Simulation summary

compound; space group; functional; spin moment of Fe [μB]
triclinic FeGeO₆H₆; P1; r2SCAN+U; 3.52